Computed values

Sr6PN2I3 (C2/m); r2SCAN+rVV10; hull distance 22 meV/atom; E_coh per atom 3.87 eV per atom; density 4.61 g/cm³; energy of formation including the spin-orbit interaction -1.432 eV per atom
AuNi4Zr (F-43m); r2SCAN meta-GGA; Im ε_inter at ħω = 3 eV 15; Im ε_inter at ħω = 5 eV 8.8
PtAg3Ga4 (R3); HSE06 hybrid DFT; calculated Eg 0.00 eV
Ba3AlB3O9 (R-3), Si_B defect, at the defect's most favorable μ limit; r2SCAN with HSE06 band edges; formation energy for EF in the middle of the band gap 0.62 eV